First-principles data

Crystal, Space group, Theory, Result
CaIn2Te4, I422, HSE06, unit cell volume 478.8 Å³; number of atoms in the cell 14; volume per atom 34.20 Å³
Y9Ga5S21, R3, r²SCAN, "unit cell volume (hexagonal axes, 210 atoms) 4456 Å³; volume per atom 21.22 Å³"